Simulation summary

Mn$_{2}$BiTe in P$\bar{6}$m2, #187 by DFT-r2SCAN → reflectance (450 nm) 47 %, reflectance (550 nm) 57 %, reflectance (633 nm) 55 %, reflectance (650 nm) 54 %
Mg2Hf2Ir3 in R-3m by DFT-r2SCAN → reflectance (450 nm) 37 %, reflectance (550 nm) 50 %, reflectance (633 nm) 52 %, reflectance (650 nm) 52 %
Ag$_{6}$Sn in R$\bar{3}$m, #166 by DFT-r2SCAN → reflectance (450 nm) 61 %, reflectance (550 nm) 64 %, reflectance (633 nm) 70 %, reflectance (650 nm) 72 %
Ni$_{4}$CBi$_{2}$ in I4/mmm, #139 by DFT-r2SCAN → reflectance (450 nm) 59 %, reflectance (550 nm) 58 %, reflectance (633 nm) 58 %, reflectance (650 nm) 58 %
BaMgCuGa in R3m by DFT-r2SCAN → reflectance (450 nm) 41 %, reflectance (550 nm) 45 %, reflectance (633 nm) 56 %, reflectance (650 nm) 55 %
CaNiAl$_{9}$ in P6$_{3}$/mmc, #194 by DFT-r2SCAN → reflectance (450 nm) 75 %, reflectance (550 nm) 69 %, reflectance (633 nm) 69 %, reflectance (650 nm) 69 %
Hf$_{2}$ZrIn in P4/mmm, #123 by DFT-r2SCAN → reflectance (450 nm) 53 %, reflectance (550 nm) 56 %, reflectance (633 nm) 63 %, reflectance (650 nm) 64 %
Y$_{2}$Ni$_{3}$RhGa$_{4}$ in P$\bar{4}$m2, #115 by DFT-r2SCAN → reflectance (450 nm) 52 %, reflectance (550 nm) 56 %, reflectance (633 nm) 60 %, reflectance (650 nm) 60 %
Sr$_{2}$CuN in Cmcm, #63 by DFT-r2SCAN → reflectance (450 nm) 37 %, reflectance (550 nm) 42 %, reflectance (633 nm) 45 %, reflectance (650 nm) 46 %
La2Rh3IrSi4 in P-4m2 by DFT-r2SCAN → reflectance (450 nm) 44 %, reflectance (550 nm) 44 %, reflectance (633 nm) 50 %, reflectance (650 nm) 50 %
Y$_{2}$Pt$_{4}$Ga$_{3}$Si in P$\bar{4}$m2, #115 by DFT-r2SCAN → reflectance (450 nm) 46 %, reflectance (550 nm) 49 %, reflectance (633 nm) 61 %, reflectance (650 nm) 61 %
BaPt2SbAs in P21/m by DFT-r2SCAN → reflectance (450 nm) 31 %, reflectance (550 nm) 46 %, reflectance (633 nm) 56 %, reflectance (650 nm) 57 %
Mg$_{3}$ZrIr$_{4}$ in Im$\bar{3}$m, #229 by DFT-r2SCAN → reflectance (450 nm) 53 %, reflectance (550 nm) 55 %, reflectance (633 nm) 51 %, reflectance (650 nm) 50 %
YPdPtIn in P-6m2 by DFT-r2SCAN → reflectance (450 nm) 40 %, reflectance (550 nm) 43 %, reflectance (633 nm) 55 %, reflectance (650 nm) 57 %
BaSr$_{5}$Ag$_{6}$ in Cmmm, #65 by DFT-r2SCAN → reflectance (450 nm) 51 %, reflectance (550 nm) 40 %, reflectance (633 nm) 35 %, reflectance (650 nm) 34 %
Zr$_{2}$Pt$_{9}$Cu in P4/mmm, #123 by DFT-r2SCAN → reflectance (450 nm) 60 %, reflectance (550 nm) 61 %, reflectance (633 nm) 61 %, reflectance (650 nm) 62 %
WRh$_{2}$Zn$_{2}$ in Cmmm, #65 by DFT-r2SCAN → reflectance (450 nm) 65 %, reflectance (550 nm) 63 %, reflectance (633 nm) 64 %, reflectance (650 nm) 64 %
La$_{3}$Mg$_{3}$Ru$_{2}$ in C2/m, #12 by DFT-r2SCAN → reflectance (450 nm) 51 %, reflectance (550 nm) 55 %, reflectance (633 nm) 54 %, reflectance (650 nm) 54 %
L12 Pt$_{3}$Zn by DFT-r2SCAN → reflectance (450 nm) 62 %, reflectance (550 nm) 70 %, reflectance (633 nm) 62 %, reflectance (650 nm) 63 %
Ba2NiAu in Amm2 by DFT-r2SCAN → reflectance (450 nm) 57 %, reflectance (550 nm) 54 %, reflectance (633 nm) 50 %, reflectance (650 nm) 50 %
Sc$_{3}$MgNi$_{8}$ in R3m, #160 by DFT-r2SCAN → reflectance (450 nm) 54 %, reflectance (550 nm) 58 %, reflectance (633 nm) 66 %, reflectance (650 nm) 67 %
Sc3CoC4 in Immm by DFT-r2SCAN → reflectance (450 nm) 42 %, reflectance (550 nm) 44 %, reflectance (633 nm) 46 %, reflectance (650 nm) 46 %
V$_{3}$Rh$_{7}$ in C2/m, #12 by DFT-r2SCAN → reflectance (450 nm) 73 %, reflectance (550 nm) 72 %, reflectance (633 nm) 71 %, reflectance (650 nm) 71 %
HfZr$_{2}$In in P4/mmm, #123 by DFT-r2SCAN → reflectance (450 nm) 54 %, reflectance (550 nm) 55 %, reflectance (633 nm) 59 %, reflectance (650 nm) 59 %
La$_{2}$Pd$_{3}$CuGe$_{4}$ in P$\bar{4}$m2, #115 by DFT-r2SCAN → reflectance (450 nm) 41 %, reflectance (550 nm) 48 %, reflectance (633 nm) 50 %, reflectance (650 nm) 51 %
Ba3Ga4Ge2 in C2/m by DFT-r2SCAN → reflectance (450 nm) 41 %, reflectance (550 nm) 42 %, reflectance (633 nm) 45 %, reflectance (650 nm) 45 %
Yb$_{2}$Ge in Pnma, #62 by DFT-r2SCAN → reflectance (450 nm) 49 %, reflectance (550 nm) 46 %, reflectance (633 nm) 47 %, reflectance (650 nm) 45 %
LaRu$_{2}$ in P6$_{3}$/mmc, #194 by DFT-r2SCAN → reflectance (450 nm) 61 %, reflectance (550 nm) 62 %, reflectance (633 nm) 66 %, reflectance (650 nm) 67 %
Ta3Ir4Ga in Pmmm by DFT-r2SCAN → reflectance (450 nm) 54 %, reflectance (550 nm) 50 %, reflectance (633 nm) 48 %, reflectance (650 nm) 47 %
Hf3Ni2Zn in P4/mmm by DFT-r2SCAN → reflectance (450 nm) 45 %, reflectance (550 nm) 48 %, reflectance (633 nm) 53 %, reflectance (650 nm) 54 %
Hf3Pt4 in R-3 by DFT-r2SCAN → reflectance (450 nm) 43 %, reflectance (550 nm) 51 %, reflectance (633 nm) 52 %, reflectance (650 nm) 52 %
Y2Pd3AgGa4 in P-4m2 by DFT-r2SCAN → reflectance (450 nm) 47 %, reflectance (550 nm) 58 %, reflectance (633 nm) 67 %, reflectance (650 nm) 69 %